* Mo8WTa2 [C2/m]: r²SCAN volume 16.0 Å3/atom
* CoSb2O4 [P42/m], at 600 K: r²SCAN+U phonon thermal conductivity (κ_ph) 1.4 W/m·K, κ_lat without phonon-isotope scattering 1.4 W/m·K, κ_L at 100 nm grain size 1.3 W/m·K, lattice thermal diffusivity (D_lat) 0.55 mm²/s, volumetric heat capacity at constant volume 2.50 MJ/(m³ K), specific-heat-weighted anharmonic phonon linewidth in percent of frequency 6.2
* IrCo2Fe [Fm-3m]: r²SCAN interband imaginary permittivity ε″ at 0.5 eV 39, interband imaginary permittivity ε″ at 0.75 eV 29, interband imaginary permittivity ε″ at 1 eV 22, interband imaginary permittivity ε″ at 1.25 eV 19, interband imaginary permittivity ε″ at 1.5 eV 22, interband imaginary permittivity ε″ at 2 eV 24
* Mo3Er2Si4 [P21/c]: r²SCAN real part of the relative permittivity at 633 nm 6.9, imaginary part of the dielectric function at 633 nm 19
* Al2ZnY8 [C2/m]: r²SCAN magnitude of e²qQ/h at the Al site 3.73 MHz, position of the highest-frequency peak in the aluminum NQR spectrum 1.00 MHz
* Sn3IrRh4Sr2 [P-4m2]: r²SCAN energy width ΔE of the hyperbolic window 0.00 eV, interband ε_2 averaged over 800–2500 nm 37
* Sn2AuPd2 [P3m1]: r²SCAN+SOC calculated bandgap energy 0.00 eV
* SnCu2MgS4 [P-42m]: HSE calculated lowest direct bandgap 1.270 eV [measured: SnCu2MgS4 (I-42m): band gap = 1.6 eV]
* Zn2NiZr [Cmcm]: r²SCAN shear modulus 45.0 GPa, Young's modulus of elasticity 121 GPa, ν 0.35, volumetric mass density 7.75 g/cm^3, bulk modulus (K) 133 GPa, universal anisotropy index A^U 2.0
* AlFe4Si3 [P4/mmm], -1.6% biaxial strain in the (100) plane: MACE-MPA-0 (machine-learned potential) strain energy 9.706 meV atom⁻¹, mean in-plane stress σ_∥ (positive = tensile) -9.842 GPa
* K3CeNp2Se6 [C2/m]: HSE calculated minimum direct band gap 1.96 eV
* ZnRb4H6 [Cm]: r²SCAN calculated bandgap energy 3.54 eV